According to r2SCAN, tetragonal MoRh6Ga (#123) has a convex hull distance ΔE_hull of 0.0 meV/atom, a cohesive energy Ec of 5.47 eV/atom, an electronic DOS g(EF) of 0.61 per eV per atom, a bare Sommerfeld coefficient of 11.44 mJ/(mol K²) and a mass per unit volume of 11.71 g/cm3.

According to r2SCAN+rVV10, monoclinic AgW6Te6 (#12) has a convex hull distance ΔE_hull of 43 meV/atom, a cohesive energy Ec of 5.31 eV/atom, an electronic DOS g(EF) of 0.24 per eV per atom, a bare Sommerfeld coefficient of 7.5 mJ/(mol K²), a mass per unit volume of 9.94 g/cm3 and a formation enthalpy with spin-orbit coupling of -0.015 eV/atom.

At the r2SCAN level, monoclinic Zr3GaAl3 (#12) shows a convex hull distance ΔE_hull of 72 meV/atom, a cohesive energy Ec of 4.93 eV/atom, an electronic DOS g(EF) of 0.44 per eV per atom, a bare Sommerfeld coefficient of 7.28 mJ/(mol K²) and a mass per unit volume of 5.27 g/cm3.

According to PBEsol+DMFT, trigonal SnNi2S3 (#164) has a linear specific heat coefficient γ of 16.122 mJ/(mol K²).